Calculated properties

intermetallic Mo4Rh2CoNi [P21/m], 2 + 2 superlattice | r2SCAN meta-GGA | ρ: 10.72 g/cc | mean distance to the closest neighbouring atom: 2.637 angstrom | unit-cell parameter a: 4.738 angstrom | unit cell dimension b: 5.331 angstrom | c: 8.674 angstrom | lattice parameter β (conventional cell): 90.03 °
PdSi2 [Cmce] | r2SCAN meta-GGA | avg. Im ε_inter for λ from 800 to 2500 nm: 28